Simulation summary

Task: estimate the r2SCAN+rVV10 result for NaAlS₂ (R3̄m).
Answer: ΔH_f -1.4 eV/atom

Q: What does r2SCAN meta-GGA give for Sr2Rh3CuSb4 (P-4m2)?
A: The ΔH_f is -0.7 eV/atom.

Q: What does r2SCAN+rVV10 give for TlInCl₂ (P4mm)?
A: The ΔH_f is -1.1 eV/atom.

Task: estimate the SevenNet-l3i5 (machine-learned potential) result for AuIrO₂ (P6₃/mmc).
Answer: ΔH_f -0.2 eV/atom

Task: estimate the r2SCAN+rVV10 result for Nb₂NiTe₂Se₄ (C2/m).
Answer: ΔH_f -0.6 eV/atom

Task: estimate the r2SCAN+rVV10 result for RbLaHgCl₆ (P3̄1c).
Answer: ΔH_f -2.0 eV/atom

Task: estimate the DFT (PBEsol) result for FrCdI₃ (Pm3̄m).
Answer: ΔH_f -1.1 eV/atom

Task: estimate the PET-MAD-S 1.6 (machine-learned potential) result for InGa4As4P (Imm2).
Answer: ΔH_f -0.4 eV/atom

Q: What does r2SCAN+rVV10 give for Pu3TeCl7 (P3m1)?
A: The ΔH_f is -2.2 eV/atom.

Task: estimate the r2SCAN+rVV10 result for C₁₆H₂₀N₂ (P2₁/c).
Answer: ΔH_f -0.1 eV/atom

Q: What does HSE06 hybrid DFT give for TaNb₂Ni₂Al₇ (Cm) (remark: doubtful: it includes the strain energy of another functional's geometry)?
A: The ΔH_f is -0.3 eV/atom.

Task: estimate the r2SCAN+U result for LiVO(CO₃) (P2₁/c).
Answer: ΔH_f -2.1 eV/atom

Task: estimate the r2SCAN+rVV10 result for Cs4Rb2SbAs (P-6m2).
Answer: ΔH_f -0.5 eV/atom

Q: What does DFT (PBEsol) give for KSeO4F (P-1)?
A: The ΔH_f is -0.9 eV/atom.

Q: What does r2SCAN meta-GGA give for AgZn3Ga4 (C2/m)?
A: The ΔH_f is 0.1 eV/atom.

Q: What does r2SCAN meta-GGA give for La₂ScAg (P4mm)?
A: The ΔH_f is -0.1 eV/atom.